First-principles data

Q: What does r2SCAN+SOC give for Rb6AlP3 (P21/m)?
A: The r2SCAN E_g w/ SOC is 0.98 eV.

Task: estimate the r2SCAN+SOC result for CsSb₄O₆Cl (No. 191).
Answer: r2SCAN E_g w/ SOC 3.30 eV